First-principles data

Formula, Space group, Method, Lowest principal value of ρe-ph at room temperature from r2SCAN with any correction for spin-orbit interaction [μΩ·cm]
hexagonal YSc2Al9 intermetallic, "P6_3/mmc, no. 194", r2SCAN, 18.19